Calculated properties

At the r²SCAN level, Ru$_{3}$W [P-6m2] shows a mean W Bader volume of 14.0 Å^3 and a mean Ru Bader volume of 14.2 Å^3.
At the r2SCAN+rVV10 level, C12H14BiBr5N2 [P21/c] shows a mean N Bader volume of 11.5 Å^3, a mean H Bader volume of 6.0 Å^3, a mean Bi Bader volume of 21.9 Å^3, a mean C Bader volume of 10.7 Å^3 and a mean Br Bader volume of 41.4 Å^3.
At the r²SCAN level, Sc8PTe3Se3 [R-3m] shows a mean Sc Bader volume of 14.0 Å^3, a mean P Bader volume of 28.2 Å^3, a mean Te Bader volume of 39.3 Å^3 and a mean Se Bader volume of 31.8 Å^3.
At the r²SCAN level, ZnRuNiSc [F-43m] shows a mean Sc Bader volume of 9.6 Å^3, a mean Ni Bader volume of 14.7 Å^3, a mean Ru Bader volume of 19.5 Å^3 and a mean Zn Bader volume of 12.7 Å^3.
At the r²SCAN level, Cu$_{2}$Pt$_{2}$Y [I4/mmm] shows a mean Y Bader volume of 14.2 Å^3, a mean Pt Bader volume of 23.0 Å^3 and a mean Cu Bader volume of 12.9 Å^3.
At the r²SCAN level, Mn$_{2}$PuSi$_{2}$ [I4/mmm] shows a mean Pu Bader volume of 20.4 Å^3, a mean Mn Bader volume of 13.3 Å^3 and a mean Si Bader volume of 18.8 Å^3.
According to r2SCAN+rVV10, W3MoTe4Se4 [P3m1] has a mean W Bader volume of 15.8 Å^3, a mean Mo Bader volume of 14.4 Å^3, a mean Te Bader volume of 28.5 Å^3 and a mean Se Bader volume of 25.2 Å^3.
At the r2SCAN+rVV10 level, CsNa5Te3 [Cmcm] shows a mean Cs Bader volume of 44.8 Å^3, a mean Na Bader volume of 11.0 Å^3 and a mean Te Bader volume of 66.9 Å^3.
According to r2SCAN+U, Mn$_{3}$MgCu$_{2}$O$_{8}$ [P4$_{3}$32] has a mean Cu Bader volume of 12.2 Å^3, a mean Mg Bader volume of 4.6 Å^3, a mean Mn Bader volume of 6.9 Å^3 and a mean O Bader volume of 11.6 Å^3.
According to r²SCAN, Rb4ThO4 [C2/m] has a mean Rb Bader volume of 28.0 Å^3, a mean Th Bader volume of 19.3 Å^3 and a mean O Bader volume of 17.8 Å^3.
At the r²SCAN level, RhFe$_{3}$O [Pm-3m] shows a mean Fe Bader volume of 10.5 Å^3, a mean Rh Bader volume of 18.9 Å^3 and a mean O Bader volume of 7.9 Å^3.
At the r²SCAN level, RhRu$_{2}$Ni$_{2}$ [C2/m] shows a mean Ni Bader volume of 10.3 Å^3, a mean Ru Bader volume of 13.7 Å^3 and a mean Rh Bader volume of 13.9 Å^3.
According to r²SCAN, Mg3Zn6Ga5 [Pmmn] has a mean Mg Bader volume of 6.9 Å^3, a mean Zn Bader volume of 17.9 Å^3 and a mean Ga Bader volume of 21.9 Å^3.
At the r²SCAN level, MoMnSi [P-62m] shows a mean Mo Bader volume of 15.3 Å^3, a mean Mn Bader volume of 10.9 Å^3 and a mean Si Bader volume of 14.3 Å^3.
At the r²SCAN level, Co$_{3}$Zr$_{5}$ [P6$_{3}$/mcm] shows a mean Zr Bader volume of 16.3 Å^3 and a mean Co Bader volume of 20.6 Å^3.
At the r²SCAN level, Pd$_{2}$Ni$_{5}$Co$_{2}$ [C2/m] shows a mean Co Bader volume of 10.5 Å^3, a mean Ni Bader volume of 10.9 Å^3 and a mean Pd Bader volume of 14.7 Å^3.
According to r2SCAN+rVV10, YPb$_{2}$TlBr$_{8}$ [P2/m] has a mean Tl Bader volume of 31.7 Å^3, a mean Pb Bader volume of 26.0 Å^3, a mean Y Bader volume of 14.9 Å^3 and a mean Br Bader volume of 40.5 Å^3.
At the r²SCAN level, InBa$_{2}$F$_{8}$ [C2/m] shows a mean Ba Bader volume of 22.9 Å^3, a mean In Bader volume of 11.0 Å^3 and a mean F Bader volume of 13.8 Å^3.
At the r²SCAN level, VRuIrZn [F-43m] shows a mean V Bader volume of 8.8 Å^3, a mean Ru Bader volume of 15.9 Å^3, a mean Ir Bader volume of 18.8 Å^3 and a mean Zn Bader volume of 9.9 Å^3.
At the r2SCAN+U level, MnZnO$_{2}$ [Pna2$_{1}$] shows a mean Zn Bader volume of 10.6 Å^3, a mean Mn Bader volume of 11.8 Å^3 and a mean O Bader volume of 13.9 Å^3.
According to r²SCAN, Ir$_{5}$Ce [P6/mmm] has a mean Ce Bader volume of 18.1 Å^3 and a mean Ir Bader volume of 17.2 Å^3.
According to r²SCAN, SnNiPt$_{2}$ [P4/mmm] has a mean Pt Bader volume of 17.9 Å^3, a mean Ni Bader volume of 11.2 Å^3 and a mean Sn Bader volume of 13.9 Å^3.
At the r²SCAN level, Au$_{6}$Cu$_{5}$Si [Immm] shows a mean Cu Bader volume of 11.0 Å^3, a mean Au Bader volume of 18.4 Å^3 and a mean Si Bader volume of 11.4 Å^3.
According to r2SCAN+rVV10, YLaNa$_{2}$Te$_{4}$ [P2/m] has a mean Na Bader volume of 10.2 Å^3, a mean La Bader volume of 23.2 Å^3, a mean Y Bader volume of 16.7 Å^3 and a mean Te Bader volume of 50.2 Å^3.